DFT results

r2SCAN with independent particles and HSE06's gap, where absorption reaches 1 per μm predicts that Sc₂TiO₅ (Cmc2₁, orthorhombic) (gap: HSE06, wavelength: 589, thickness: 500) (remark: by direct transitions alone, 0.06 eV above the indirect gap) has a photon energy at which absorption reaches 1 per μm of 5.10 eV.
r2SCAN+U with independent particles and HSE06's gap, where absorption reaches 1 per μm gives Ba₂NiUO₆ (Fm3̄m, cubic) (gap: HSE06, wavelength: 218, thickness: 500) (remark: 0.94 eV above the gap) a photon energy at which absorption reaches 1 per μm of 4.19 eV.
r2SCAN with independent particles and HSE06's gap, where absorption reaches 1 per μm gives SrSn₃S₄ (Pm, monoclinic) a photon energy at which absorption reaches 1 per μm of 1.17 eV.
r2SCAN with independent particles and r2SCANh's gap, where absorption reaches 1 per μm gives ZnInGaTe₄ (I4̄, tetragonal) (gap: own, wavelength: 589, thickness: 500) a photon energy at which absorption reaches 1 per μm of 1.99 eV.